DFT results

amorphous (ZrO2)0.717(SrO)0.196(Al2O3)0.087 by r2SCAN+rVV10 (remark: a learned potential made the glass) → vibrational entropy at 300 K 2.32 k_B per atom, zero-point energy 68.3 meV/atom
amorphous In54Sn31Zr15 oxide by r2SCAN+rVV10 (remark: a learned potential made the glass) → vibrational entropy at 300 K 2.53 k_B per atom, zero-point energy 64.1 meV/atom
amorphous Zn69Hf26Si5 oxide by r2SCAN+rVV10 (remark: a learned potential made the glass) → vibrational entropy at 300 K 2.71 k_B per atom, zero-point energy 62.9 meV/atom
amorphous 82.9SiO2-11.5B2O3-4.3Na2O-1.3Al2O3 (mol%) by r2SCAN+rVV10 (remark: a learned potential made the glass) → vibrational entropy at 300 K 1.76 k_B per atom, zero-point energy 107 meV/atom
amorphous (In2O3)0.54(SiO2)0.413(Al2O3)0.048 by r2SCAN+rVV10 (remark: a learned potential made the glass) → vibrational entropy at 300 K 2.37 k_B per atom, zero-point energy 74.7 meV/atom
amorphous Sn61Ga18In12Zn9 oxide by r2SCAN+rVV10 (remark: a learned potential made the glass) → vibrational entropy at 300 K 2.42 k_B per atom, zero-point energy 67.5 meV/atom
amorphous Si0.73Al0.27O0.525N0.893 by r2SCAN+rVV10 (remark: a learned potential made the glass) → vibrational entropy at 300 K 1.34 k_B per atom, zero-point energy 106 meV/atom
Fe82Si4B14 glass by r2SCAN meta-GGA (remark: a learned potential made the glass) → vibrational entropy at 300 K 3.08 k_B per atom, zero-point energy 46.4 meV/atom
amorphous Si60N13H27 (at.%, ρ = 1.966 g/cm³) by r2SCAN+rVV10 (remark: a learned potential made the glass) → vibrational entropy at 300 K 1.83 k_B per atom, zero-point energy 112 meV/atom
amorphous Si74B14Al12 oxide by r2SCAN+rVV10 (remark: a learned potential made the glass) → vibrational entropy at 300 K 1.65 k_B per atom, zero-point energy 107 meV/atom
amorphous As6Te7Se87 by r2SCAN+rVV10 (remark: a learned potential made the glass) → vibrational entropy at 300 K 5.45 k_B per atom, zero-point energy 23.6 meV/atom
amorphous Zn80Al15In5 oxide by r2SCAN+rVV10 (remark: a learned potential made the glass) → vibrational entropy at 300 K 2.65 k_B per atom, zero-point energy 63.2 meV/atom
amorphous Sb46S54 by r2SCAN+rVV10 (remark: a learned potential made the glass) → vibrational entropy at 300 K 4.64 k_B per atom, zero-point energy 30.4 meV/atom
amorphous Hf54Si24Al11Ti11 oxide by r2SCAN+rVV10 (remark: a learned potential made the glass) → vibrational entropy at 300 K 2.15 k_B per atom, zero-point energy 79.6 meV/atom
Fe55Co20B25 glass by r2SCAN meta-GGA (remark: a learned potential made the glass) → vibrational entropy at 300 K 2.87 k_B per atom, zero-point energy 52.4 meV/atom
amorphous Zn65In25Sn10 oxide by r2SCAN+rVV10 (remark: a learned potential made the glass) → vibrational entropy at 300 K 2.75 k_B per atom, zero-point energy 59.1 meV/atom